Q: What cell volume has been measured for FeCl3 (BiI3 type, rhombohedral, R-3, Z = 6, hexagonal axes)?
A: 552.7 Å³, or 23.03 Å³ per atom.